formula	space group	case	method	remark	result
ZnInGa₃	Cm, no. 8	-	HSE06	-	wavenumber of the lowest-lying optical phonon at the Brillouin zone centre (negative if imaginary) 38.36 cm^-1
Ba3MgAg2	P4/mmm	-	r2SCAN	-	elastic modulus c11 36.9 GPa; elastic modulus c12 13.7 GPa; elastic modulus c13 16.1 GPa; elastic modulus c33 32.5 GPa; elastic modulus c44 12.9 GPa; elastic modulus c66 13.3 GPa
EuPt₄In	F-43m, no. 216	(100) face, top layer Eu, then 2 Pt and, on the other side, top layer 2 Pt, then In	r2SCAN	-	γ_avg 1.53 J/m^2; mean tensile surface stress averaged over in-plane directions 2.4 N/m
TiFeGa	P-62m, no. 189	-	r²SCAN with spin–orbit coupling	-	anisotropy constant K 0.51 MJ/m³; magneto-crystalline anisotropy energy E_MCA 0.13 meV per magnetic atom
CsCa(CO3)F	P-62m	holes	HSE06 with spin–orbit coupling	The holes are so heavy that they may hop rather than move in bands, which the calculation assumes	S (600 K, doping 1e+18 cm⁻³) 727 μV/K; S (600 K, doping 1e+19 cm⁻³) 529 μV/K; S (600 K, doping 1e+20 cm⁻³) 330 μV/K; S (600 K, doping 1e+21 cm⁻³) 122 μV/K
Ni₄ZnAl₅	P4/mmm, no. 123	-	r2SCAN	-	bare Drude plasma energy 5.87 eV; lowest unscreened intraband plasma energy over electric-field directions 5.39 eV; lowest plasmon excitation energy 17.67 eV; plasmonic quality factor −ε1/ε2 at 633 nm 0.69; opaque-surface solar absorptance α_sol 34 %; visible transmittance T_vis at a film thickness of 10 nm 30 %
CsCuIrBr₆	C2, no. 5	-	r²SCAN+rVV10	-	absolute local spin moment on Cu including SOC 0.47 μ_B; total spin moment M_spin with spin–orbit coupling (SOC) 0.96 μB per formula unit
SrV₂O₆	C2/m, no. 12	Cr_V	r²SCAN with HSE06 band edges	The perfect crystal gains by a distortion that a defect or a carrier set off in another calculation, so it is probably unstable at 0 K, and these numbers are for the undistorted form	(0/1−) thermodynamic transition level above the valence band edge 2.79 eV; (0/1−) thermodynamic transition level below the conduction band edge 1.21 eV